1. HgMgS₄Zn₂ (I4̄2m), n-type conduction: r²SCAN+SOC Seebeck coefficient at room temperature and a carrier concentration of 1e+18 cm⁻³ -295 μV/K, Seebeck coefficient at room temperature and a carrier concentration of 1e+19 cm⁻³ -123 μV/K, Seebeck coefficient at room temperature and a carrier concentration of 1e+20 cm⁻³ -33 μV/K
2. Se₄SnTe (C2/m): mTASK (remark: doubtful) m_e* 0.38 m₀
3. La₂NiSb (Amm2), cell parameters taken from Sc₂NiSb: OFR2 DOS near E_F (about ±0.2 eV) 0.706 states/eV per atom, mean carrier speed at the Fermi energy 3.676 10⁵ m/s
4. Y6As2P3Te (C2/m): DFT-r2SCAN volume 24.5 Å³ per atom
5. N₂Zr₃ (R3̄m): PET-OMat-S (machine-learned potential) (remark: without LO-TO splitting) top zone-centre optical mode 455 cm-1
6. yavapaiite-type BaGeO₈P₂: DFT-r2SCAN ΔE_f -2.56 eV atom⁻¹
7. Ag₄AlCa₂Zn₃ (P4̄m2): DFT-r2SCAN N(E_F) 0.46 per eV per atom
8. LaRh (010) (Cmcm) on SnO₂ (110) (P4₂/mnm): r²SCAN+rVV10 (remark: this method failed a lab check: work of separation) interface separation energy 2.28 J/m2